We ran r2SCAN on PdRuTe4 [P2_1/c, #14] and found that its colour CIELAB (L*) is 74, its colour CIELAB (a*) is 0.00, its colour CIELAB (b*) is 0.00 and its colour CIELAB (C*) is 1.
We ran r2SCAN on SrCu2SiS4 [I-42m, #121] and found that its lattice constant a is 6.208 Å and its lattice constant c is 8.194 Å.
When Ba2BiMnS5 [Cmc21] is calculated with r2SCAN+rVV10 (remark: may be too low, without LO-TO splitting), the highest phonon frequency is 359 cm-1.
When Ga incorporated on the Cd sublattice paired with In incorporated on the Cd sublattice (Ga_Cd–In_Cd) in zinc-blende cadmium telluride [F-43m, #216] is calculated with r2SCAN, the binding energy (positive if they attract) (Ga_Cd(+1) + In_Cd(+1) → Ga_Cd–In_Cd(+2)) is -0.30 eV.
When Na2Li2PtO4 [Cm, #8] is calculated with r2SCAN, the density is 4.968 g/cm³, the mean distance to the nearest neighbour is 1.990 Å, the lattice constant a is 9.855 Å, the lattice constant b is 4.378 Å, the lattice constant c is 6.916 Å and the β of the conventional cell is 134.4 °.
When Ho on Al's site in PKU-5 (Al4B6O15) (site 9b at 0.02 0.77 0.06) is calculated with r2SCAN with HSE06 band edges (remark: 4f levels left out), the transition level above valence band (+1/0) is 1.23 eV, the transition level below conduction band (+1/0) is 6.53 eV, the transition level above valence band (0/-2) is 6.54 eV, the transition level below conduction band (0/-2) is 1.22 eV, the transition level above valence band (-2/-4) is 7.36 eV and the transition level below conduction band (-2/-4) is 0.40 eV.
We ran r2SCAN on trichromium silicide [Fm-3m, #225] (+0.8% [001] uniaxial strain) (remark: doubtful) and found that its calculated band gap is 0.00 eV. In the lab, unstrained Cr3Si (A15, Pm-3n) shows a band gap of 0 eV (metallic, no gap).
When the hexagonal Ti5Si3(10-10)/tetragonal ZrSiS(001) interface is calculated with r2SCAN+rVV10, the work of separation is 2.69 J/m², the shortest distance across is 2.46 Å and the contact potential is -1.12 eV.
When In2AlSb3 [I-4m2, #119] is calculated with r2SCAN+rVV10, the density is 5.26 g/cm³, the energy above competing phases is 9 meV/atom and the cohesive energy is 3.09 eV/atom.
We ran r2SCAN on Mg3PtAl3Si2 [P-62m, #189] and found that its absorption of a small sphere in water (400 to 700 nm) is 9.0 μm²/μm³ and its absorption of a small sphere in water (700 to 1350 nm) is 3.9 μm²/μm³.
We ran r2SCAN+rVV10 on La8GeAs3Te4 [R-3m, #166] and found that its interband ε2 (3 eV) is 6.9 and its interband ε2 (5 eV) is 9.1.
We ran HSE06+D3 on wurtzite-stannite copper cadmium germanium sulfide and found that its net moment is 0.00 μB per atom.
We ran r2SCAN+rVV10 shifted to the HSE06 gap on C9H6BrClS [P21/c] and found that its onset of direct absorption at 1 per μm is 3.98 eV, its calculated onset above band gap is 0.03 eV, its onset of direct absorption at 10 per μm is 4.10 eV, its direct absorption at 589 nm is 0.00 per μm and its efficiency of an ideal solar cell 0.5 μm thick by direct absorption is 0.0 %.
We ran PBEsol on Fe11Si5 [Pm-3m, #221] and found that its current weighted mean free path at 300 K is 5.9 nm and its currents spin polarisation towards the majority is -22 %.
When Cs2NbSBr5 [I4mm, #107] is calculated with r2SCAN+rVV10, the distance to the next valence band is 0.00 eV.
We ran r2SCAN+rVV10 on an ordered CdTe0.25Se0.75(10-116) slab [R3m, #160] (terminated by Cd4TeSe3 over Cd4TeSe3) and found that its mean surface energy is 0.43 J/m² and its mean tensile surface stress averaged over directions is 0.3 N/m.
When Co6Ga5Al [Cmmm, #65] is calculated with r2SCAN, the elastic constant (C44) is 126 GPa, the elastic constant (C55) is 126 GPa and the elastic constant (C66) is 47.9 GPa.
When La4Ir2Se [R-3m, #166] is calculated with optB86b-vdW, the energy of formation is -1.03 eV per atom.
We ran r2SCAN+rVV10 on CuCN2 [Cmcm] and found that its energy above hull is 288 meV/atom, its cohesive energy is 5.09 eV/atom and its density is 4.06 g/cm³.
When Cu2GaAlSe4 [I-4, #82] is calculated with r2SCAN, the density is 5.16 g/cm³, the energy above competing phases is 1 meV/atom and the cohesive energy is 3.70 eV/atom.
When In3BiTe [P2_1/m, #11] is calculated with r2SCAN+rVV10, the colour CIELAB (L*) is 81, the colour CIELAB (a*) is -1, the colour CIELAB (b*) is 2 and the colour CIELAB (C*) is 2.
We ran r2SCAN on SrCuZnAl [R3m, #160] and found that its bulk modulus is 54 GPa.
We ran PET-MAD-S 1.6 (machine-learned potential) on HfZrSbAs [P-3m1, #164] (remark: without LO-TO splitting) and found that its top optical phonon is 268 cm⁻¹.
We ran r2SCAN on Hf3Ti2Al4 [C2/m, #12] and found that its field gradient Vzz (Ti) is 2.65 ×10²¹ V/m², its field gradient's asymmetry (Ti) is 0.62, its quadrupole coupling size (Ti) is 15.8 MHz and its highest NQR line (Ti) is 3.25 MHz.